Crystal & Symmetry & Functional & Result \\
\hline
Mg2 Y3 & P4/mmm, No. 123 & PBEsol & cell volume V (10 atoms) 275.2 Å³ \\
Al1 P2 Sc1 & P3m1, No. 156 & WC & unit cell volume 92.12 Å³; number of atoms in the cell 4 \\
half-Heusler TiFeSb & - & r²SCAN & unit cell volume (Z = 4) 215.8 Å³ \\
Rb1 S2 Tl1 & I4/mcm, No. 140 & r²SCAN+rVV10 & unit cell volume 439.5 Å³; number of atoms in the cell 16 \\
ordered Cs0.5Na0.5F & P4/mmm, No. 123 & PBE & volume of the conventional unit cell 91.44 Å³; number of atoms in the cell 4; volume per atom 22.86 Å³ \\
ScAgTe2 & P3m1 & MACE-MPA-0 (machine-learned potential) & unit cell volume 119.1 Å³; number of atoms in the cell 4 \\
GeBr4 & I-42m & r²SCAN+D3(BJ)-ATM & unit cell volume (10 atoms) 351.8 Å³; volume per atom 35.18 Å³ \\
hcp Hf & - & CHGNet 0.3.0 (machine-learned potential) & volume of the unit cell 44.75 Å³; number of atoms in the cell 2 \\
Ge1 Si1 Ta1 & P3_212, No. 153 & PBEsol & unit-cell volume 135.4 Å³; number of formula units Z 3; volume per atom 15.04 Å³ \\
Cu3 Fe1 O6 & Cmmm, No. 65 & r²SCAN+U & volume of the unit cell (Z = 2) 197.6 Å³ \\
Al1 Ga1 In2 N6 Sc2 & Cm, No. 8 & PET-OMat-S (machine-learned potential) & unit cell volume (48 atoms) 661.2 Å³; volume per atom 13.77 Å³ \\
ReMoS3Te & P3m1 & HSE06+D3(BJ) & unit cell volume 106.2 Å³; number of formula units Z 1 \\
Ga3 La4 Rh1 & Pmm2, No. 25 & r²SCAN & unit cell volume (Z = 1) 213.6 Å³; volume per atom 26.70 Å³ \\
Al1 Cl6 Cs1 Hg1 & P312, No. 149 & HSE06 & cell volume V 293.3 Å³; number of atoms in the cell 9 \\
Cu2 P1 S8 Sb1 & C2, No. 5 & PET-OMAD-S+D3(BJ) (machine-learned potential) & cell volume V (24 atoms) 523.5 Å³ \\
Ce1 Ge2 In1 La1 & Cmmm, No. 65 & MACE-MPA-0 (machine-learned potential) & unit cell volume (20 atoms) 511.2 Å³ \\
Cd3 Co1 Ni1 O6 & R-3c, No. 167 & PBE+U & unit-cell volume (hexagonal axes) 830.3 Å³; number of formula units Z 6 \\
Cr5Se8 & C2/m & r²SCAN & volume of the conventional unit cell (Z = 2) 532.5 Å³; volume per atom 20.48 Å³ \\
Cd2 Se1 Te2 Zn1 & I-4m2, No. 119 & rev-vdW-DF2 & unit-cell volume (Z = 2) 380.4 Å³ \\
Au1 Pt1 & P4/mmm, No. 123 & EAM (force field) & volume of the conventional unit cell 34.09 Å³; number of formula units Z 1 \\
Br2 Ti1 & P-3m1, No. 164 & PBE & conventional cell volume 87.63 Å³; number of formula units Z 1; volume per atom 29.21 Å³ \\
Ga1 O6 Y3 & R-3, No. 148 & r²SCAN & unit cell volume (hexagonal axes) 807.0 Å³; number of formula units Z 6 \\
Cu1 Na2 P1 & Cmcm, No. 63 & r²SCAN+rVV10 & unit cell volume 305.9 Å³; number of atoms in the cell 16 \\
Cr2 Ta3 W3 & Immm, No. 71 & HSE06 & cell volume V (Z = 2) 248.6 Å³ \\